{"formula": "La2Ni3PdSi4", "sg": "P-4m2", "xc": "r2SCAN", "mean Bader basin volume (La) [Å³]": 19.8, "mean Bader basin volume (Ni) [Å³]": 14.8, "mean Bader basin volume (Pd) [Å³]": 19.0, "mean Bader basin volume (Si) [Å³]": 15.8}
{"formula": "LiZn(100) (Fd-3m) deposited on CdZnTe2(100) (P-4m2) [zincblende (110)]", "xc": "r²SCAN+rVV10", "remark": "this method failed a lab check: work of separation", "work of separation [J/m²]": 0.90}
{"formula": "Rb2BeGeO4", "sg": "No. 70", "xc": "r2SCAN", "energy above hull [meV/atom]": 74, "cohesive energy [eV/atom]": 4.66, "density [g/cm³]": 3.88}
{"formula": "LaCrSeO6", "sg": "P-31c", "case": "at 300 K", "xc": "r²SCAN+U", "lattice thermal conductivity (a) [W/(m K)]": 7.9, "lattice thermal conductivity (b) [W/(m K)]": 7.9, "lattice thermal conductivity (c) [W/(m K)]": 5.4}
{"formula": "Sc4MnRu5", "sg": "No. 123", "xc": "r2SCAN", "mean Bader charge (Sc) [e]": 1.48, "mean Bader charge (Mn) [e]": 0.65, "mean Bader charge (Ru) [e]": -1.31}
{"formula": "YScAs", "sg": "No. 139", "xc": "r2SCAN", "states at the Fermi level per eV per atom of its element (Y 4d)": 1.20, "states at the Fermi level per eV per atom of its element (Sc 3d)": 1.12, "states at the Fermi level per eV per atom of its element (As 4s)": 0.009, "states at the Fermi level per eV per atom of its element (As 4p)": 0.063}
{"formula": "CaLaGe3", "sg": "No. 63", "xc": "r2SCAN", "field gradient Vzz (Ca) [×10²¹ V/m²]": 0.64, "field gradient's asymmetry (Ca)": 0.97, "quadrupole coupling size (Ca) [MHz]": 0.628, "highest NQR line (Ca) [MHz]": 0.121, "field gradient Vzz (La) [×10²¹ V/m²]": -7.14, "field gradient's asymmetry (La)": 0.38}
{"formula": "Mn2Zr2CGe2", "sg": "No. 139", "case": "V_Mn^× center, 35-atom supercell", "xc": "r2SCAN", "density of states within about 0.4 eV of the Fermi level [states/eV per atom]": 0.465, "spin polarisation near the Fermi level [%]": -14.14, "net spin moment of the cell [μB]": 29.89, "largest spin moment on one atom [μB]": 3.151}
{"formula": "BaFe2(P2O7)2", "sg": "No. 2", "xc": "r²SCAN+U", "Neel temperature [K]": 24, "mean field temperature [K]": 41, "Curie Weiss temperature [K]": -53, "magnon bandwidth [meV]": 4.7, "fastest magnon speed [km/s]": 2.9, "slowest magnon speed [km/s]": 0.75}
{"formula": "Li4Mg2HgGa", "sg": "No. 115", "xc": "r2SCAN", "theoretical band gap [eV]": 0.00}
{"formula": "corundum-type indium sulphide", "case": "V_In center, in the growth limit that most favours this defect", "xc": "r²SCAN with HSE06 band edges", "formation energy with Fermi level at valence band top (charge +3) [eV]": -0.52, "formation energy with Fermi level at valence band top (charge +2) [eV]": 0.14, "formation energy with Fermi level at valence band top (charge +1) [eV]": 0.88, "formation energy with Fermi level at valence band top (charge -1) [eV]": 3.44, "formation energy with Fermi level at valence band top (charge -2) [eV]": 5.54, "formation energy with Fermi level at valence band top (charge -3) [eV]": 6.06}
{"formula": "magnesium monoxide (MgO)", "sg": "No. 156", "case": "in the ZnO lattice", "lab value": "unstrained MgO (rocksalt, Fm-3m): band gap 7.5 eV (direct)", "xc": "QSGW", "theoretical band gap [eV]": 7.74}
{"formula": "Cu2TaF8", "sg": "P-3m1", "xc": "r²SCAN+U", "field gradient Vzz (Cu) [×10²¹ V/m²]": 8.29, "field gradient's asymmetry (Cu)": 0.00, "quadrupole coupling size (Cu) [MHz]": 44.1, "highest NQR line (Cu) [MHz]": 22.0, "field gradient Vzz (Ta) [×10²¹ V/m²]": 23.3, "field gradient's asymmetry (Ta)": 0.00}
{"formula": "Fe2IrPt", "sg": "No. 123", "xc": "r2SCAN", "plasma frequency [eV]": 4.47, "rms Fermi velocity [×10⁵ m/s]": 4.44, "resistivity times mean free path [×10⁻¹⁶ Ω m²]": 11.8, "lowest plasma frequency [eV]": 3.58, "highest plasma frequency [eV]": 5.85, "resistivity times mean free path along best axis [×10⁻¹⁶ Ω m²]": 6.92}
{"formula": "Ti2Ni2Sn", "sg": "No. 136", "xc": "r2SCAN", "colour CIELAB (L*)": 80, "colour CIELAB (a*)": 2, "colour CIELAB (b*)": 2, "colour CIELAB (C*)": 3}
{"formula": "monolayer Sb2Te3 on Sb(01-12)", "xc": "r²SCAN+rVV10", "unrelaxed work of separation [J/m²]": 0.364, "spacing [Å]": 3.46, "work function of the contact [eV]": 4.23, "change of vacuum level on adding the sheet [eV]": 0.0663}
{"formula": "Y2CoCu", "sg": "Amm2", "xc": "r2SCAN", "magnetisation [T]": 0.085, "spin polarisation at Fermi level [%]": -11}
{"formula": "Y2Pd9Pt", "sg": "No. 123", "xc": "r2SCAN", "reflectance (450 nm) [%]": 50, "reflectance (550 nm) [%]": 44, "reflectance (633 nm) [%]": 48, "reflectance (650 nm) [%]": 50}
{"formula": "magnesium tetraboride (MgB4)", "sg": "No. 62", "case": "CB electrons", "xc": "PBEsol on HSE06 bands", "remark": "The mobility isn't shown to be converged with the carriers' mesh of wavevectors; The power factor isn't converged with the carriers' mesh of wavevectors", "conductivity mass at 300 K (a) [m_e]": 2.5, "conductivity mass at 300 K (b) [m_e]": 0.24, "conductivity mass at 300 K (c) [m_e]": 0.78}
{"formula": "BaCuF6", "sg": "No. 166", "xc": "r2SCAN", "quadrupole coupling size (Cu) [MHz]": 1.87, "highest NQR line (Cu) [MHz]": 0.936, "field gradient Vzz (F) [×10²¹ V/m²]": 22.2, "field gradient's asymmetry (F)": 0.17}
{"formula": "CoPdSn4", "sg": "R-3m", "xc": "r2SCAN", "mean Bader charge (Co) [e]": -0.47, "mean Bader charge (Pd) [e]": -0.86, "mean Bader charge (Sn) [e]": 0.33}
{"formula": "ErHg2Cd", "sg": "No. 225", "xc": "LDA", "shear modulus [GPa]": 27, "Young's modulus [GPa]": 74}
{"formula": "ZrTi3Ge3Si5", "sg": "No. 3", "case": "As_Ge center (next to 2 Ge, 3 Si, 3 Ti and 2 Zr), 1 of 9 replaced", "xc": "LDA", "remark": "doubtful: it includes the strain energy of another functional's geometry", "substitution energy [eV]": -0.54}
{"formula": "FrPb2Cl5", "sg": "No. 140", "xc": "r²SCAN+rVV10", "field gradient Vzz (Fr) [×10²¹ V/m²]": -0.81, "field gradient's asymmetry (Fr)": 0.00, "field gradient Vzz (Pb) [×10²¹ V/m²]": 14.5, "field gradient's asymmetry (Pb)": 0.92}
{"formula": "Cmcm YGe(111) on Pnma Sb2S3(100)", "xc": "r²SCAN+rVV10", "remark": "this method failed a lab check: work of separation", "work of separation [J/m²]": 1.12}
{"formula": "β-silver vanadium trioxide", "sg": "No. 8", "case": "holes", "xc": "r²SCAN + spin-orbit coupling", "remark": "The holes are so heavy that they may hop rather than move in bands, which the calculation assumes", "highest power factor over relaxation time (300 K) [×10¹⁰ W/(m K² s)]": 9.1, "highest power factor over relaxation time (600 K) [×10¹⁰ W/(m K² s)]": 11, "highest power factor over relaxation time (900 K) [×10¹⁰ W/(m K² s)]": 12}
{"formula": "Y6Pd5Zn", "sg": "Cmmm", "xc": "r2SCAN", "interband ε2 (3 eV)": 5.5, "interband ε2 (5 eV)": 11}
{"formula": "CaCoFeF6", "sg": "No. 102", "case": "at T = 300 K", "xc": "r²SCAN+U", "lattice thermal conductivity (a) [W/(m K)]": 3.0, "lattice thermal conductivity (b) [W/(m K)]": 3.0, "lattice thermal conductivity (c) [W/(m K)]": 4.0}
{"formula": "Ag6W3O8(TeO3)4", "sg": "No. 15", "case": "V_Ag center, on the 8f position with (x, y, z) = (0.18, 0.18, 0.98)", "xc": "r²SCAN with HSE06 band edges", "remark": "further charges may be stable", "zero phonon line (electron capture at charge 0) [eV]": 3.00, "relaxation energy (electron capture at charge 0) [eV]": 0.73, "mean phonon energy (electron capture at charge 0) [meV]": 57, "classical barrier to nonradiative capture (electron capture at charge 0) [eV]": 1.76, "emission peak if radiative (electron capture at charge 0) [eV]": 2.27, "emission width at 300 K (electron capture at charge 0) [eV]": 0.54}
{"formula": "VIrRhZn", "sg": "No. 44", "xc": "PBEsol+DMFT", "largest lasting moment of a d shell in the paramagnet [μB]": 0.214, "largest instantaneous moment of a d shell [μB]": 1.783, "mass enhancement of the quasiparticles": 1.199}
{"formula": "CuHgSI", "sg": "Pna21", "case": "(010) surface, 8.3 Å film", "xc": "r2SCAN", "mean distance to the nearest neighbour [Å]": 2.371, "distance between the film's outermost nuclei [Å]": 6.691, "shortest distance between two atoms [Å]": 2.193}
{"formula": "CuS2Br", "sg": "No. 14", "xc": "r²SCAN+rVV10", "mean electron mass [electron masses]": 1.60}